r2SCAN+SOC predicts that Ag₂PdP₂O₇ (C2/c, No. 15) (remark: The undoped crystal's own electrons and holes change the coefficient by 10 μV/K or more up to 10¹⁸ per cm³ at 900 K, and the second set's often at heavier doping and lower temperature too. Those values hang on the gap, and on giving electrons and holes the same relaxation time. r2SCAN usually makes a gap too narrow. HSE06 gives these bands a gap of 3.13 eV) has a undoped conductivity over relaxation time (best conducting, 900 K) of 0.0013 ×10¹⁸ per Ω m s, a undoped conductivity over relaxation time (second, 900 K) of 0.00037 ×10¹⁸ per Ω m s and a undoped conductivity over relaxation time (third, 900 K) of 0.00021 ×10¹⁸ per Ω m s.